DFT results

When interstitial S in Cd2SeS in P3m1 (in the growth that favours it most) is calculated with r2SCAN+rVV10 with HSE06 band edges, the defect formation energy at the valence band maximum (q = +2) is 1.33 eV, the defect formation energy at the valence band maximum (q = +1) is 1.13 eV, the defect formation energy at the valence band maximum (q = 0) is 1.40 eV and the defect formation energy at the valence band maximum (q = -2) is 4.97 eV. We ran r2SCAN+rVV10 with HSE06 band edges on Bi vacancy in Bi2TeS2 in R3m (site 3a at 0 0 0.21, in the growth that favours it most) (remark: further charges may be stable) and found that its defect formation energy at the valence band maximum (q = +3) is 0.85 eV, its defect formation energy at the valence band maximum (q = +2) is 1.03 eV, its defect formation energy at the valence band maximum (q = +1) is 1.16 eV, its defect formation energy at the valence band maximum (q = -1) is 2.54 eV and its defect formation energy at the valence band maximum (q = -3) is 3.22 eV. When an Al antisite on the P site (Al_{P}) in Al2P4Sr3 in C2/c, monoclinic (8f (0.12, 0.32, 0.02), growth conditions giving the lowest defect formation energy) is calculated with r2SCAN with HSE06 band edges, the defect formation energy at the valence band maximum (q = +4) is -0.17 eV, the defect formation energy at the valence band maximum (q = +3) is 1.07 eV, the defect formation energy at the valence band maximum (q = +1) is 1.62 eV, the defect formation energy at the valence band maximum (q = 0) is 2.22 eV, the defect formation energy at the valence band maximum (q = -1) is 3.29 eV and the defect formation energy at the valence band maximum (q = -2) is 5.07 eV. When a P antisite on the In site (P_{In}) in wurtzite indium phosphide in P63mc, hexagonal (in the growth regime where the defect forms most readily) is calculated with r2SCAN+rVV10 with HSE06 band edges, the defect formation energy at the valence band maximum (q = +2) is 0.29 eV, the defect formation energy at the valence band maximum (q = 0) is 1.93 eV, the defect formation energy at the valence band maximum (q = -1) is 3.61 eV and the defect formation energy at the valence band maximum (q = -2) is 5.71 eV. We ran r2SCAN with HSE06 band edges on a N substitutional on S (N_{S}) in As3Ga5S3 in Pmm2, orthorhombic (Wyckoff position 2h (0.5, 0.34, 0.27), at the chemical potential limit most favourable to the defect) (remark: further charges may be stable) and found that its defect formation energy at the valence band maximum (q = 0) is 2.65 eV and its defect formation energy at the valence band maximum (q = -1) is 2.70 eV. We ran r2SCAN with HSE06 band edges on Zr on Sm's site in RbSmMo2O8 in Pbcn (in the growth that favours it most) (remark: further charges may be stable) and found that its defect formation energy at the valence band maximum (q = +1) is -2.94 eV and its defect formation energy at the valence band maximum (q = 0) is 1.33 eV. We ran r2SCAN+rVV10 with HSE06 band edges on a vacant K site (Va_{K}) in K3Na2P3Sn in Cmce, orthorhombic (16g (0.17, 0.23, 0.82), in the defect's most favourable growth limit) (remark: further charges may be stable) and found that its defect formation energy at the valence band maximum (q = 0) is 1.29 eV and its defect formation energy at the valence band maximum (q = -1) is 1.78 eV. We ran r2SCAN with HSE06 band edges on S vacancy in SrLa2S2F4 in I4/mmm (in the growth that favours it most) (remark: further charges may be stable) and found that its defect formation energy at the valence band maximum (q = +2) is -3.63 eV and its defect formation energy at the valence band maximum (q = +1) is -1.52 eV. We ran r2SCAN with HSE06 band edges on interstitial Se in Zn8Se7S in F-43m (in the growth that favours it most) and found that its defect formation energy at the valence band maximum (q = +2) is 1.72 eV and its defect formation energy at the valence band maximum (q = -1) is 5.41 eV. We ran r2SCAN with HSE06 band edges on a Li substitutional on Cd (Li_{Cd}) in wurtz-stannite CdCu2S4Si (in the growth regime where the defect forms most readily) and found that its defect formation energy at the valence band maximum (q = 0) is 0.82 eV and its defect formation energy at the valence band maximum (q = -1) is 0.95 eV. When a H interstitial defect (H_{i}) in potassium lanthanum sulfide (KLaS2) in R-3m, rhombohedral (in the growth regime where the defect forms most readily) is calculated with r2SCAN+rVV10 with HSE06 band edges, the defect formation energy at the valence band maximum (q = +1) is -0.32 eV and the defect formation energy at the valence band maximum (q = -1) is 4.04 eV. When a H interstitial defect (H_{i}) in AuI4KO12 in C2, monoclinic (equilibrated with the crystal's decomposition phases) is calculated with r2SCAN with HSE06 band edges (remark: further charges may be stable), the defect formation energy at the valence band maximum (q = +1) is -1.43 eV and the defect formation energy at the valence band maximum (q = -1) is 5.21 eV.